DFT results

compound & space group & method & remark & result \\
\hline
orthorhombic AgTlS$_{2}$ & Pna2$_{1}$ & r2SCAN+rVV10 & - & volume of the unit cell 404.8 Å³; number of atoms in the cell 16; volume per atom 25.30 Å³ \\
Cu2BiAlOSe3 & P1 & HSE06 hybrid DFT & - & volume of the conventional unit cell (8 atoms) 166.9 Å³ \\
cubic CuAl$_{3}$ & Pm$\bar{3}$m & GGA-PBEsol & - & volume of the conventional unit cell (4 atoms) 59.01 Å³ \\
monoclinic Rb$_{2}$Zn$_{3}$Se$_{4}$O$_{12}$ & P2$_{1}$/c & HSEsol & - & unit cell volume (Z = 4) 1460 Å³ \\
rhombohedral Al$_{3}$CrNi$_{2}$O$_{8}$ & R$\bar{3}$m & PET-OMat-S (machine-learned potential) & - & volume of the unit cell (hexagonal axes, Z = 3) 420.2 Å³ \\
Tb6Ni2Ga & Immm & r2SCAN meta-GGA & - & unit cell volume 883.8 Å³; number of formula units Z 4 \\
rhombohedral In$_{3}$C$_{2}$ & R$\bar{3}$m & PET-OMAD-S (machine-learned potential) & - & cell volume V (hexagonal axes) 240.4 Å³; number of formula units Z 3 \\
orthorhombic GeSi$_{2}$O$_{6}$ & C222 & rigid-ion Morse (force field) & - & volume of the conventional unit cell 268.0 Å³; number of formula units Z 2 \\
triclinic Bi$_{2}$Li$_{2}$SiTe$_{5}$ & P1 & r2SCAN+D4 & - & volume of the conventional unit cell 293.3 Å³; number of atoms in the cell 10; volume per atom 29.33 Å³ \\
Hf2Ta5Fe6 & R-3m & r2SCAN meta-GGA & - & conventional cell volume (hexagonal axes, 39 atoms) 594.0 Å³; volume per atom 15.23 Å³ \\
orthorhombic Ni$_{2}$Nb$_{2}$SiGe & Imma & r2SCAN meta-GGA & - & cell volume V 332.8 Å³; number of formula units Z 4 \\
cubic InAuLi$_{2}$ & F$\bar{4}$3m & r2SCAN meta-GGA & - & unit cell volume (Z = 4) 272.0 Å³ \\
tetragonal Co$_{2}$TaTi & P4/mmm & GGA-PBEsol & - & unit-cell volume (Z = 1) 52.15 Å³ \\
monoclinic WK$_{5}$O$_{6}$ & C2/m & r2SCAN meta-GGA & - & cell volume 407.0 Å³; number of formula units Z 2 \\
trigonal AlIn$_{5}$P$_{6}$ & P3m1 & HISS & - & cell volume V 292.2 Å³; number of atoms in the cell 12; volume per atom 24.35 Å³ \\
La2CoTiO6 & Fm-3m & CHGNet 0.3.0 (machine-learned potential) & not the ground state & unit cell volume (40 atoms) 491.1 Å³; volume per atom 12.28 Å³ \\
monoclinic Zn$_{2}$CdTeSe$_{2}$ & Cc & r2SCAN+rVV10 & - & unit-cell volume 626.6 Å³; number of formula units Z 4 \\
monoclinic Pt$_{2}$GeAsSe$_{2}$ & P2$_{1}$ & r2SCAN meta-GGA & - & unit cell volume 227.3 Å³; number of atoms in the cell 12 \\
triclinic ordered LiIn$_{0.5}$Al$_{0.5}$Se$_{0.5}$S$_{1.5}$ & P1 & r2SCAN meta-GGA & - & volume of the unit cell (8 atoms) 176.7 Å³ \\
MoSi2-type Zr2Pd & I4/mmm & PET-OMat-S (machine-learned potential) & - & unit cell volume (Z = 2) 120.8 Å³ \\
rhombohedral NpCu$_{3}$Tl$_{2}$F$_{12}$ & R$\bar{3}$m & r2SCAN+U+rVV10 & - & unit cell volume (hexagonal axes, 54 atoms) 900.7 Å³ \\
LaFeSb3 & Pbcm & GGA-PBE & - & unit cell volume 494.6 Å³; number of formula units Z 4; volume per atom 24.73 Å³ \\
Ca2MgAsSb & Cmc21 & r2SCAN meta-GGA & - & volume of the unit cell 559.1 Å³; number of atoms in the cell 20 \\
LaPdGa2Al4 & P4/mmm & r2SCAN+SOC & - & cell volume V (8 atoms) 150.8 Å³ \\